First-principles data

DFT (r2SCAN) predicts that Fe substituting for Co (next to 8 Co, 2 Mo and 2 Ti) in TiMoCo6 (P4/mmm) (1 in 24) has a DOS spin polarization near EF of -61.78 % and a maximum local spin moment of 2.302 Bohr magnetons. TM predicts that monoclinic HfTiI5Br (Cm) (1 + 1 superlattice) (remark: doubtful: the k-mesh, or the interpolation on it, may be too coarse) has a DOS spin polarization near EF of 54.46 % and a maximum local spin moment of 0.724 Bohr magnetons.